We ran SevenNet-0 (machine-learned potential) on InScLuF7 (Amm2) and found that its cell volume (20 atoms) is 316.4 Å³.